Calculated properties

formula  space group  theory  conventional cell volume [Å³]  number of formula units Z
Pb3SeTe2  Immm  PET-OMAD-S (machine-learned potential)  381.6  2